{"compound": "Cd2Se3Zn", "space_group": "No. 36", "method": "r²SCAN", "unit cell volume [Å³]": 639.4, "number of atoms in the cell": 24}
{"compound": "As2CuSr2Zn", "space_group": "No. 187", "method": "BLYP", "unit cell volume [Å³]": 148.7, "number of atoms in the cell": 6}
{"compound": "AlFeGaTa6", "space_group": "No. 174", "method": "GGA-PBEsol", "unit cell volume [Å³]": 147.3, "number of atoms in the cell": 9}
{"compound": "K3BiBr6", "space_group": "P21/c", "method": "r²SCAN+rVV10", "unit cell volume [Å³]": 704.0, "number of atoms in the cell": 20}
{"compound": "VBO4", "space_group": "P2/c", "method": "r²SCAN+U", "unit cell volume (Z = 6) [Å³]": 425.9}
{"compound": "AlGa2Ir2NiTi3", "space_group": "No. 38", "method": "HISS", "unit cell volume (Z = 2) [Å³]": 258.0, "volume per atom [Å³]": 14.33}
{"compound": "WTaCSi", "space_group": "R3m", "method": "GGA-PBE", "unit cell volume (hexagonal axes) [Å³]": 163.9, "number of formula units Z": 3, "volume per atom [Å³]": 13.66}
{"compound": "SnSi2C3", "space_group": "P3m1", "method": "GGA-PBEsol", "unit cell volume (6 atoms) [Å³]": 72.90}
{"compound": "C2N2O2Sr", "space_group": "No. 161", "method": "r²SCANh", "unit cell volume (hexagonal axes, Z = 18) [Å³]": 1537}
{"compound": "PtCu5Al4", "space_group": "P3m1", "method": "GGA-PBEsol", "unit cell volume (Z = 1) [Å³]": 134.6}
{"compound": "Cu3Ni", "space_group": "No. 47", "method": "PET-OMat-S (machine-learned potential)", "unit cell volume [Å³]": 45.89, "number of formula units Z": 1}
{"compound": "HfNbO6Pb2", "space_group": "No. 160", "method": "r²SCAN", "unit cell volume (hexagonal axes) [Å³]": 416.8, "number of atoms in the cell": 30}
{"compound": "CdHgSSe", "space_group": "No. 160", "method": "MACE-MPA-0 (machine-learned potential)", "unit cell volume (hexagonal axes) [Å³]": 687.8, "number of atoms in the cell": 24}
{"compound": "Cs3SO4Cl", "space_group": "P-43m", "method": "r²SCAN", "unit cell volume [Å³]": 254.7, "number of formula units Z": 1}
{"compound": "MoRh2Ir", "space_group": "Ama2", "method": "r²SCAN", "unit cell volume (16 atoms) [Å³]": 225.9, "volume per atom [Å³]": 14.12}
{"compound": "Ba3Cs2O14P4", "space_group": "No. 19", "method": "r²SCAN+rVV10", "unit cell volume (92 atoms) [Å³]": 1597, "volume per atom [Å³]": 17.36}
{"compound": "WMo3S6Te2", "space_group": "Imm2", "method": "r²SCAN+D3(BJ)", "unit cell volume [Å³]": 480.2, "number of formula units Z": 2}
{"compound": "MoGeSi", "space_group": "Fdd2", "method": "r²SCAN", "unit cell volume [Å³]": 341.4, "number of formula units Z": 8, "volume per atom [Å³]": 14.22}
{"compound": "CuAlSeS", "space_group": "I212121", "method": "r²SCAN+rVV10", "unit cell volume [Å³]": 315.4, "number of atoms in the cell": 16, "volume per atom [Å³]": 19.71}
{"compound": "IrPdSr4", "space_group": "No. 15", "method": "r²SCAN", "unit cell volume [Å³]": 786.2, "number of atoms in the cell": 24}
{"compound": "CMn2Sb", "space_group": "No. 194", "method": "OFR2", "unit cell volume (Z = 2) [Å³]": 106.0}
{"compound": "Bi3In3SSe7", "space_group": "No. 160", "method": "PET-MAD-S 1.6 (machine-learned potential)", "unit cell volume (hexagonal axes) [Å³]": 1274, "number of atoms in the cell": 42, "volume per atom [Å³]": 30.34}
{"compound": "AsBi4SbY6", "space_group": "No. 5", "method": "SevenNet-l3i5 (machine-learned potential)", "unit cell volume [Å³]": 728.8, "number of formula units Z": 2, "volume per atom [Å³]": 30.37}
{"compound": "AlV2", "space_group": "No. 140", "method": "AM05", "remark": "doubtful", "unit cell volume (Z = 4) [Å³]": 170.2, "volume per atom [Å³]": 14.18}
{"compound": "Au3NbSe4", "space_group": "No. 215", "method": "PET-MAD-S 1.6 (machine-learned potential)", "unit cell volume (Z = 1) [Å³]": 216.5}
{"compound": "HfN6Zr4", "space_group": "No. 63", "method": "r²SCAN", "unit cell volume [Å³]": 536.8, "number of formula units Z": 4}
{"compound": "CCl2Eu2N2", "space_group": "No. 12", "method": "GGA-PBEsol", "unit cell volume [Å³]": 271.9, "number of formula units Z": 2}
{"compound": "Bi2Cl3LaO3", "space_group": "No. 129", "method": "HSE", "unit cell volume [Å³]": 352.3, "number of formula units Z": 2, "volume per atom [Å³]": 19.57}
{"compound": "Al2As5Ga3", "space_group": "No. 44", "method": "r²SCAN", "unit cell volume [Å³]": 456.2, "number of formula units Z": 2}
{"compound": "MoPb2", "space_group": "P6422", "method": "GGA-PBE", "unit cell volume [Å³]": 203.0, "number of atoms in the cell": 9}
{"compound": "Ba2S6SnSr3", "space_group": "No. 5", "method": "r²SCAN", "unit cell volume [Å³]": 700.1, "number of atoms in the cell": 24}
{"compound": "NiIr3", "space_group": "P-6m2", "method": "r²SCAN", "unit cell volume (4 atoms) [Å³]": 54.04}